First-principles data

## ZnMn3Sc8O16 (P-4m2)
HSE06 results
cell volume V (28 atoms): 341.6 Å³

## L12 TiAl3 (Pm-3m)
PBEsol results
unit cell volume: 61.73 Å³
number of atoms in the cell: 4

## monoclinic S6 Ti1 Zr1 (Pm)
rVV10 results
unit cell volume (8 atoms): 162.4 Å³
volume per atom: 20.30 Å³

## CsCl-type VMn
SevenNet-0 (machine-learned potential) results
volume of the unit cell: 23.81 Å³
number of atoms in the cell: 2

## tetragonal Ca1 Ga2 Pd2 (I4/mmm)
r2SCAN results
conventional cell volume: 186.8 Å³
number of formula units Z: 2

## tetragonal Hf1 Ni2 Si3 (P-4m2)
HSE06 results
conventional cell volume: 88.06 Å³
number of atoms in the cell: 6
volume per atom: 14.68 Å³

## wurtzite-derived Zn2PN3
HSE06 results
unit cell volume: 251.3 Å³
number of atoms in the cell: 24

## hexagonal Al3 Cu1 Ga2 Y3 (P-62m)
PBEsol results
unit cell volume: 173.5 Å³
number of formula units Z: 1
volume per atom: 19.28 Å³

## tetragonal As2 Gd1 Ni4 (P4_2/mnm)
SevenNet-l3i5 (machine-learned potential) results
unit cell volume: 199.6 Å³
number of formula units Z: 2
volume per atom: 14.26 Å³

## cubic Al2 Co1 Rh1 (Fm-3m)
LDA results
conventional cell volume: 191.6 Å³
number of atoms in the cell: 16

## stannite-type Cu2ZnGeTe4
LDA results
volume of the conventional unit cell (16 atoms): 409.8 Å³

## tetragonal Cl6 Cs2 Sc1 Tl1 (P4/mmm)
PET-OMAD-S (machine-learned potential) results
unit cell volume: 322.2 Å³
number of atoms in the cell: 10

## orthorhombic Ge1 Pb1 Pt10 (Pmmm)
PBEsol results
cell volume (12 atoms): 187.3 Å³

## cubic Cr1 F6 La1 (Fm-3m)
optPBE-vdW results
cell volume (Z = 4): 620.5 Å³
volume per atom: 19.39 Å³

## CeY2N3 (P-3m1)
r2SCAN results
unit-cell volume (Z = 1): 91.32 Å³
volume per atom: 15.22 Å³

## rhombohedral Cu4 Ni1 Sb2 (R-3m)
r2SCAN results
conventional cell volume (hexagonal axes): 374.6 Å³
number of formula units Z: 3

## KNaCu2S2 (Imm2)
PET-MAD-S 1.6+D3(BJ) (machine-learned potential) results
volume of the unit cell: 462.7 Å³
number of formula units Z: 4
volume per atom: 19.28 Å³

## Hf3V2Ge3 (P63/mcm)
r2SCAN results
unit cell volume: 270.1 Å³
number of atoms in the cell: 16

## tetragonal Ge1 Si3 (P-4m2)
SevenNet-l3i5 (machine-learned potential) results
unit cell volume: 84.76 Å³
number of formula units Z: 1

## CuPtS2 (P6222)
r2SCAN+rVV10 results
unit cell volume (Z = 3): 197.9 Å³
volume per atom: 16.49 Å³

## monoclinic Ba2 F1 N2 (C2/c)
PET-MAD-S 1.6 (machine-learned potential) results
volume of the conventional unit cell (20 atoms): 427.3 Å³

## trigonal F6 Pd1 Ru1 (P312)
MACE-MPA-0 (machine-learned potential) results
conventional cell volume (8 atoms): 111.1 Å³
volume per atom: 13.89 Å³

## monoclinic C1 Ca2 Os2 Si2 (C2/m)
r2SCAN results
conventional cell volume: 243.5 Å³
number of atoms in the cell: 14

## orthorhombic Ca1 I1 Sb1 (Fmmm)
PBE results
unit cell volume: 818.7 Å³
number of formula units Z: 8
volume per atom: 34.11 Å³

## cubic In1 Li1 (Fd-3m)
SCAN results
cell volume: 312.8 Å³
number of atoms in the cell: 16

## orthorhombic Ge2 Pd3 Si1 Ti3 (Imm2)
PBEsol results
unit cell volume (18 atoms): 301.5 Å³

## tetragonal C4 Cu1 N6 (P4_2/mnm)
PET-OMat-S+D3(BJ) (machine-learned potential) results
volume of the unit cell (Z = 2): 342.8 Å³

## tetragonal O2 Pb2 Se2 Zr1 (I4/mmm)
PBEsol results
conventional cell volume: 279.2 Å³
number of atoms in the cell: 14
volume per atom: 19.94 Å³

## β-SrCN2
r2SCAN+rVV10 results
unit cell volume (hexagonal axes, 12 atoms): 203.6 Å³
volume per atom: 16.97 Å³

## orthorhombic Ag1 Al7 (Cmmm)
PBEsol results
unit cell volume (16 atoms): 260.5 Å³

## orthorhombic Au1 Th1 (Cmcm)
PBEsol results
conventional cell volume (8 atoms): 200.9 Å³

## tetragonal Ir2 Mo1 Zn1 (P4/mmm)
r2SCAN results
conventional cell volume (Z = 1): 56.84 Å³